First-principles data

Calculations on Zr3Al3C5 (#194) with r2SCAN yield a 4d-projected local density of states at the Fermi level per eV per zirconium atom of 0.20, a 3p-projected local density of states at the Fermi level per eV per aluminum atom of 0.006 and a 2p-projected local density of states at the Fermi level per eV per carbon atom of 0.051.
With r2SCAN, we obtain for Sr3MgSi2O8 (#15) a modulus of elasticity in shear of 65 GPa and a modulus of elasticity of 163 GPa.
Calculations on HfAuGa (#216) (temp. 300 K) with r2SCAN yield a median mean free path (MFP) of heat-conducting phonons of 110 nm, a median group velocity of heat-carrying phonons of 2.2 km s⁻¹ and a τ_median of heat-conducting phonons of 41 ps.
Calculations on C5H9ErN2O8 (#20) with r2SCAN+rVV10 yield a mean atoms-in-molecules (AIM) charge on N of -1.35 e, a mean atoms-in-molecules (AIM) charge on H of 0.28 e, a mean atoms-in-molecules (AIM) charge on Er of 2.34 e, a mean atoms-in-molecules (AIM) charge on C of 1.64 e and a mean atoms-in-molecules (AIM) charge on O of -1.29 e.